DFT results

rVV10 gives As2Se3 [Pnma] (on the lattice of As2S3) a lowest q = 0 optical phonon frequency ν_opt (minus sign if imaginary) of 16.79 cm^-1.